Simulation summary

We ran DD-RSH-CAM on the germanium self-interstitial (Ge_i) in clinopyroxene MgGeO3 (space group C2/c, No. 15) (remark: further charges may be stable) and found that its transition level above valence band (+4/+2) is 3.15 eV, its transition level below conduction band (+4/+2) is 3.48 eV, its transition level above valence band (+2/0) is 4.67 eV and its transition level below conduction band (+2/0) is 1.97 eV.
We ran HSE06+D3 on β-GaS (space group P63/mmc, No. 194) and found that its Debye temperature is 301 K. Experimentally, it has a Debye temperature of 215 K (hexagonal).
We ran r²SCAN on Ga3Sr3Si2 (space group Cmcm, No. 63) and found that its interband ε2 (0.5 eV) is 14, its interband ε2 (0.75 eV) is 21, its interband ε2 (1 eV) is 18, its interband ε2 (1.25 eV) is 20, its interband ε2 (1.5 eV) is 15 and its interband ε2 (2 eV) is 15.
We ran r²SCAN + spin-orbit coupling on electron transport in AgLaBaSe3 (space group Cmcm, No. 63) and found that its Seebeck coefficient at 300 K (doping 1e+18 per cm³) is -469 μV/K, its Seebeck coefficient at 300 K (doping 1e+19 per cm³) is -274 μV/K, its Seebeck coefficient at 300 K (doping 1e+20 per cm³) is -107 μV/K and its Seebeck coefficient at 300 K (doping 1e+21 per cm³) is -27 μV/K.
We ran r²SCAN on Rh2BaSb2 (space group P4/nmm, No. 129) and found that its electrons per atom (filled shells, Sb 5p) is 3.5 and its band centre from the Fermi level (filled shells, Sb 5p) is -3.43 eV.
When BeCd3S3Te (space group R3m, No. 160) is calculated with HSE06, the volume is 24.3 Å³/atom.
When MnNi2GeO6 (space group R3, No. 146) (at 600 K) is calculated with r²SCAN+U, the cubic forces at classical thermal displacements percent of harmonic is 19, the four phonon percent of heat carrying phonons scattering is 5 and the tunnelling percent of conductivity is 8.
We ran r²SCAN on MnSiN2 (space group Pna21, No. 33) and found that its highest phonon frequency is 993 cm-1, its highest longitudinal phonon frequency at gamma is 993 cm-1, its mean phonon frequency is 486 cm-1, its Debye temperature of the mean phonon frequency is 933 K, its widest phonon gap is 84 cm-1 and its zero point energy is 90.5 meV/atom.
When ZrCuKF7 (space group Cmcm, No. 63) is calculated with HSE06, the sizes of the largest moments within atomic spheres (Cu) is 0.82 μB.
We ran r²SCAN on Sr2CaAl2P4 (space group C2/m) (at 600 K) and found that its median speed (heat carriers along the best direction) is 2.0 km/s and its median lifetime (heat carriers along the best direction) is 2.5 ps.
We ran HSE06 on Al2Zn3As4 (space group I-42m, No. 121) and found that its volume is 21.5 Å³/atom.
We ran r²SCAN on AlGa2Sc3 (space group P4/mmm, No. 123) and found that its mean Bader charge (Sc) is 1.34 e, its mean Bader charge (Ga) is -1.39 e and its mean Bader charge (Al) is -1.23 e.